Within r2SCAN, CsNp2O7 [Pc] is found to have a unit cell volume (Z = 2) of 366.8 Å³ and a volume per atom of 18.34 Å³.
Within LDA, GaAlN2 [P3m1] is found to have a unit cell volume (4 atoms) of 43.60 Å³.
Within LDA, CuScF2Cl2 [P4mm] is found to have a volume of the unit cell of 91.76 Å³, a number of atoms in the cell of 6 and a volume per atom of 15.29 Å³.
Ba4MgRe2O12 [R3m] was studied in r2SCAN, where its unit cell volume (hexagonal axes, Z = 3) equals 815.7 Å³.
Within vdW-DF-cx, monoclinic NaSbS2 [C2/c] is found to have a cell volume (Z = 4) of 376.5 Å³.
wurtzite CdO [P6_3mc] was studied in vdW-DF3-opt2, where its unit cell volume (Z = 2) equals 66.35 Å³.
Within rigid-ion Morse (force field), lithium niobate-type ZnGeO3 is found to have a unit cell volume (hexagonal axes) of 283.4 Å³, a number of atoms in the cell of 30 and a volume per atom of 9.447 Å³.
SnPtS4 [P2/m] was studied in MACE-MPA-0+D3(BJ) (machine-learned potential), where its conventional cell volume equals 122.8 Å³ and its number of formula units Z equals 1.